Simulation summary

KMg2Fe3S7 (space group R3m) was studied in r2SCAN, where its energy gain of the lowest magnetic state found (collinear or noncollinear) over the trial's own order equals 31.4 meV per magnetic atom, its frozen-geometry noncollinear (NCL) energy gain equals 31.7 meV per magnetic atom, its angle between the closest noncollinear magnetic moments equals 120 degrees, its stabilisation energy of non-collinear magnetic order with respect to the lowest-energy collinear order equals 18.8 meV per magnetic atom, its energy gain of noncoplanar order over the lowest coplanar or collinear state equals 0.0 meV per magnetic atom and its energy of the FM state above the lowest magnetic order (collinear or noncollinear) equals 298 meV per magnetic atom.